r²SCAN+rVV10 predicts that monoclinic La6As5Se (C2/m) has a small-sphere absorption in water over the 400–700 nm range of 9.7 μm²/μm³ and a small-sphere absorption in water over the 700–1350 nm range of 2.2 μm²/μm³.